DFT results

Formula, Space group, System, Functional, Remark, Result
Pd5Ga2Sn, "I4/mcm, no. 140", -, r2SCAN, -, states at Fermi level with spin-orbit coupling 0.34 per eV per atom
LiAgSn2Br6, "R3, no. 146", -, HSE06, -, theoretical band gap 3.39 eV
Mg5Rh2Au, "Pbam, no. 55", -, r2SCAN, -, plasma frequency 4.09 eV; rms Fermi velocity 4.80 ×10⁵ m/s; resistivity times mean free path 15.1 ×10⁻¹⁶ Ω m²; lowest plasma frequency 3.89 eV; highest plasma frequency 4.26 eV; resistivity times mean free path along best axis 14.4 ×10⁻¹⁶ Ω m²
Ba2ZnSeO6, "Fm-3m, no. 225", (001)-plane biaxial strain: +2.4%, vdW-DF3-opt1, -, volume 13.0 Å³ per atom
Ca2Al2Ge3, C2/m, -, r2SCAN, -, formation energy -0.52 eV per atom
Im-3m Nb (111) deposited on P-3m1 SrZn2P2 (0001), -, -, r2SCAN+rVV10 with HSE06 band edges, this method failed a lab check: a barrier's change between two metals on one substrate, electron barrier 0.490 eV; hole barrier 0.956 eV
K3Gd(PO4)2, P21/m, -, r2SCAN, -, formation energy -2.81 eV per atom
Ca3Al2Si2, "Immm, no. 71", electron transport, r2SCAN + spin-orbit coupling, "The undoped crystal's own electrons and holes change the coefficient by 10 μV/K or more up to 10²¹ per cm³ at 300 K, up to 10²¹ at 600 K and up to 10²¹ at 900 K, and the second set's often at heavier doping and lower temperature too. Those values, of which some even have their sign reversed, hang on the overlap, and on giving electrons and holes the same relaxation time. r2SCAN can close a real gap. HSE06 gives these bands no gap", Seebeck coefficient at 300 K (doping 1e+18 per cm³) 0 μV/K; Seebeck coefficient at 300 K (doping 1e+19 per cm³) 0 μV/K; Seebeck coefficient at 300 K (doping 1e+20 per cm³) 0 μV/K; Seebeck coefficient at 300 K (doping 1e+21 per cm³) 1 μV/K
LiTiPtTl, "F-43m, no. 216", -, PBEsol, without LO-TO splitting, highest zone-center phonon 371 cm⁻¹
Zr2O, "P-3m1, no. 164", -, r2SCAN, -, volume 16.1 Å³ per atom
Zr2ON2, P1, "Al on Zr's site, site 1a at 0.79 0.32 0.04", r2SCAN with HSE06 band edges, -, emission width at 300 K (electron capture at charge 0) 0.46 eV
BaSr2As2, P-3m1, "interstitial As, in the growth that favours it most", r2SCAN+rVV10 with HSE06 band edges, -, formation energy with Fermi level at valence band top (charge -3) 6.42 eV